{"compound": "Ag2 Al1 Sc4 Zn1", "space_group": "R-3m", "system": "V_Ag⁰, supercell of 32 atoms", "method": "r2SCAN+SOC", "electronic density of states near the Fermi level (within about 0.4 eV) [states/eV per atom]": 0.801}
{"compound": "O6 Sn1 Ti2", "space_group": "P-31m", "system": "Fe_Sn, optimal growth conditions for forming the defect", "method": "r2SCAN with HSE06 band edges", "remark": "further charges may be stable", "defect formation energy at the valence band maximum (q = -2) [eV]": 5.63}
{"compound": "N6 Sr1", "space_group": "Fddd", "method": "r2SCAN meta-GGA", "principal component of the electric field gradient at the strontium site [×10²¹ V/m²]": -2.80, "η of the EFG at Sr": 0.75, "absolute value of eQV_zz/h at the strontium nucleus [MHz]": 20.7, "highest-frequency Sr NQR line [MHz]": 3.28}
{"compound": "BaZr3O4F6", "space_group": "Fm-3m", "method": "HSE06 hybrid DFT", "calculated E_g [eV]": 6.17}
{"compound": "Nb1 Sn1 Ti1 Zn1", "space_group": "Pmmm", "system": "119Sn Mössbauer spectrum", "method": "r2SCAN meta-GGA", "chemical isomer shift of tin relative to SnO2 or CaSnO3 [mm/s]": 1.52, "nuclear quadrupole splitting of Sn [mm/s]": 1.15, "principal component of the electric field gradient at the tin site [×10²¹ V/m²]": -13.8, "η of the EFG at Sn": 0.15}
{"compound": "B1 Ni3 Si1", "space_group": "C2/m", "method": "r2SCAN meta-GGA", "C44 [GPa]": 88.7, "C55 [GPa]": 74.4, "C66 [GPa]": 64.2, "C15 [GPa]": 27.0, "C25 [GPa]": -5.0, "C35 [GPa]": 20.8}
{"compound": "Ag5 Ba1", "space_group": "P6/mmm", "method": "r2SCAN meta-GGA", "phonon energy ħω below which 50% of the resistivity ρ(77 K) arises [meV]": 7.7}
{"compound": "O6 Ra2 Sc1 W1", "space_group": "Fm-3m", "system": "V_Ra⁰, supercell of 40 atoms", "method": "optPBE-vdW", "electronic density of states near the Fermi level (within about 0.4 eV) [states/eV per atom]": 0.213}